Simulation summary

Ru₂Ge₃ (P4̄c2), (103) facet / r2SCAN meta-GGA (remark: may be polar) / specific surface energy 1.82 J/m2